DFT results

[r²SCAN+rVV10] NbI3 (space group P63/mcm): magnetic moment = 1.62 μB per formula unit